Calculated properties

Calculations on CaMgPb (Pnma) with r2SCAN yield a net moment per formula unit of 0.00 μB.
Calculations on LiTl2PdF6 (I4/mmm) with r2SCAN yield a total spin moment per formula unit of 0.00 μB.
Calculations on Hg2Ge2AsP3 (C2) with HSE06 yield a net magnetic moment of 0.00 μB per formula unit.
Calculations on TaPd2Se4 (Pbam) with r²SCAN+rVV10 yield a total spin moment of 0.00 μB/formula unit.
With r2SCAN, we obtain for Nb3Mo3AlSn (R3) a net moment of 0.00 μB/formula unit.
With r2SCAN, we obtain for simmonsite (Na2LiAlF6) a magnetic moment of 0.00 μB per formula unit.
Calculations on Cs2CuAlF6 (R-3m) with r2SCAN yield a total magnetic moment per formula unit of 0.00 μB.
Calculations on Mg30AlTiO32 (P4/mmm) with r²SCAN+U yield a magnetic moment of 3.00 μB per formula unit.
Calculations on Ca2FeAsO6 (P4mm) with r²SCAN+U yield a total spin moment of 0.00 μB per formula unit.
With BEEF-vdW, we obtain for NdS3 (Cmcm) (remark: another spin order may be lower) a net magnetic moment of 2.92 μB per formula unit.
With r2SCAN, we obtain for TlNbTeO6 (Ima2) a net magnetic moment of 0.00 μB/formula unit.
With r2SCAN, we obtain for Ba2BeSi2O7 (P-421m) a total spin moment of 0.00 μB/formula unit.
Calculations on ZrV2S5 (C2) with r²SCAN+rVV10 yield a total magnetization of 0.00 μB per formula unit.
With PBE, we obtain for V2B (I4/mcm) a net moment per formula unit of 0.00 μB.
Calculations on MgPdCu (Pnma) with r2SCAN yield a magnetic moment of 0.00 μB per formula unit.
With r2SCAN, we obtain for LiAlCl4 (I-4) a total spin moment per formula unit of 0.00 μB.